{"formula": "tetragonal ZnCN2", "sg": "P42/mmc", "xc": "DFT-PBEsol", "unit cell volume [Å³]": 102.4, "number of atoms in the cell": 8, "volume per atom [Å³]": 12.80}
{"formula": "tetragonal Zn4CdSe5", "sg": "I-4m2", "xc": "Stillinger-Weber (force field)", "cell volume [Å³]": 474.1, "number of atoms in the cell": 20}
{"formula": "B20 MnSi", "xc": "SevenNet-0 (machine-learned potential)", "unit cell volume (8 atoms) [Å³]": 92.72}
{"formula": "tetragonal Al2InFe3", "sg": "P4/mmm", "xc": "DFT-PBEsol", "cell volume V (Z = 1) [Å³]": 78.20, "volume per atom [Å³]": 13.03}
{"formula": "Cs2AgBiBr6", "sg": "Fm-3m", "xc": "SCAN", "unit cell volume (40 atoms) [Å³]": 1442}
{"formula": "orthorhombic TiZrHf2O8", "sg": "Pmm2", "xc": "DFT-PBEsol", "volume of the conventional unit cell [Å³]": 127.2, "number of atoms in the cell": 12}
{"formula": "CoRuAg16", "sg": "C2/m", "xc": "MACE-MPA-0 (machine-learned potential)", "conventional cell volume (Z = 2) [Å³]": 627.1, "volume per atom [Å³]": 17.42}
{"formula": "trigonal Ga4Sb3As", "sg": "P3m1", "xc": "r²SCAN+rVV10", "volume of the unit cell [Å³]": 216.0, "number of atoms in the cell": 8, "volume per atom [Å³]": 27.00}
{"formula": "orthorhombic Pt2BaP4", "sg": "Immm", "xc": "rMS-RPBEl", "cell volume V (Z = 2) [Å³]": 277.4}
{"formula": "orthorhombic ZnHg3Te4", "sg": "Amm2", "xc": "DFT-PBEsol", "unit cell volume [Å³]": 525.7, "number of formula units Z": 2, "volume per atom [Å³]": 32.86}
{"formula": "monoclinic CrNi4Cl10", "sg": "C2/m", "xc": "r²SCAN+U+rVV10", "unit cell volume (Z = 2) [Å³]": 603.9}
{"formula": "cubic Au2S", "sg": "Pn-3m", "xc": "CHGNet 0.3.0 (machine-learned potential)", "conventional cell volume (6 atoms) [Å³]": 155.7, "volume per atom [Å³]": 25.96}
{"formula": "rock-salt ScN", "sg": "Fm-3m", "xc": "SevenNet-l3i5 (machine-learned potential)", "unit cell volume [Å³]": 91.78, "number of atoms in the cell": 8}
{"formula": "MgAl2Si10O24", "sg": "P1", "xc": "DFT (r2SCAN)", "volume of the unit cell [Å³]": 802.2, "number of formula units Z": 1}
{"formula": "rhombohedral Rh2CaTeO6", "sg": "R3", "xc": "DFT (r2SCAN)", "unit cell volume (hexagonal axes) [Å³]": 356.1, "number of formula units Z": 3}
{"formula": "triclinic C30H28Cu2N6O12", "sg": "P-1", "xc": "r²SCAN+rVV10", "cell volume [Å³]": 694.2, "number of formula units Z": 1}
{"formula": "monoclinic Cu5Mn", "sg": "C2/m", "xc": "DFT (r2SCAN)", "unit cell volume (Z = 2) [Å³]": 143.8, "volume per atom [Å³]": 11.98}
{"formula": "PtSnS2", "sg": "Pmn21", "xc": "r²SCAN+rVV10", "unit cell volume (Z = 2) [Å³]": 153.8, "volume per atom [Å³]": 19.23}
{"formula": "tetragonal AuPtFe2", "sg": "P4/mmm", "xc": "DFT-PBEsol", "unit-cell volume [Å³]": 55.59, "number of formula units Z": 1}
{"formula": "cubic TlMg2Ba", "sg": "Fm-3m", "xc": "PET-OMat-S (machine-learned potential)", "unit cell volume [Å³]": 481.0, "number of formula units Z": 4}
{"formula": "alpha-B", "sg": "R-3m", "xc": "DFT (LDA)", "volume of the unit cell (hexagonal axes) [Å³]": 250.5, "number of atoms in the cell": 36}
{"formula": "hexagonal GaZnCr4C2", "sg": "P63/mmc", "xc": "DFT (r2SCAN)", "volume of the conventional unit cell (16 atoms) [Å³]": 191.5, "volume per atom [Å³]": 11.97}
{"formula": "L21 InAg2Y", "xc": "r²SCAN+SOC", "cell volume [Å³]": 335.7, "number of atoms in the cell": 16}
{"formula": "CuO", "sg": "Cmce", "xc": "rVV10", "unit-cell volume (16 atoms) [Å³]": 172.3, "volume per atom [Å³]": 10.77}
{"formula": "rhombohedral PdMn", "sg": "R-3m", "xc": "DFT-PBEsol", "remark": "not the ground state", "volume of the conventional unit cell (hexagonal axes) [Å³]": 86.47, "number of atoms in the cell": 6}
{"formula": "cubic SnPd2Li", "sg": "Fm-3m", "xc": "PET-OMat-S (machine-learned potential)", "cell volume V [Å³]": 256.0, "number of formula units Z": 4, "volume per atom [Å³]": 16.00}
{"formula": "hexagonal RuNb", "sg": "P-6m2", "xc": "DFT (r2SCAN)", "cell volume [Å³]": 31.31, "number of formula units Z": 1}
{"formula": "monoclinic MoGeO2", "sg": "C2/m", "xc": "rVV10", "unit cell volume [Å³]": 100.3, "number of atoms in the cell": 8}
{"formula": "tetragonal AlPd2Y2", "sg": "P4/mbm", "xc": "DFT-PBEsol", "conventional cell volume (10 atoms) [Å³]": 205.4}
{"formula": "monoclinic Zn6ZrHfY4", "sg": "C2/m", "xc": "MACE-MPA-0 (machine-learned potential)", "conventional cell volume [Å³]": 505.5, "number of formula units Z": 2}
{"formula": "trigonal MoTaSSe3", "sg": "P3m1", "xc": "rev-vdW-DF2", "unit cell volume (Z = 1) [Å³]": 121.9}
{"formula": "tetragonal Cd2RaAs2", "sg": "I4/mmm", "xc": "hybrid DFT (HSE06)", "unit cell volume (Z = 2) [Å³]": 275.1}